DFT results

When HfTeSe (P2₁/m, #11) is calculated with r²SCAN+D4, the interlayer sliding barrier is 2.23 meV/Å^2 and the energy barrier for interlayer sliding at the more resistant gap if two exist is 2.23 meV/Å^2. When Ta₂Se (P4/nmm, #129) is calculated with optB86b-vdW, the interlayer sliding barrier is 7.60 meV/Å^2 and the energy barrier for interlayer sliding at the more resistant gap if two exist is 7.60 meV/Å^2. We ran rev-vdW-DF2 on rhombohedral boron monosulfide and found that its interlayer sliding barrier is 1.88 meV/Å^2 and its energy barrier for interlayer sliding at the more resistant gap if two exist is 1.88 meV/Å^2.